DFT results

[r2SCAN] ZrRu6Al5 in Immm: R at λ = 450 nm = 39 %, R at λ = 550 nm = 35 %, R at λ = 633 nm = 39 %, R at λ = 650 nm = 41 %